DFT results

| crystal | space group | theory | result |
|---|---|---|---|
| tin dioxide | P3221 | PBE+U | conventional cell volume 164.8 Å³; number of atoms in the cell 9 |
| PbMg14FeSi8O32 | P-1 | r²SCAN+U | unit cell volume (Z = 1) 599.2 Å³; volume per atom 10.70 Å³ |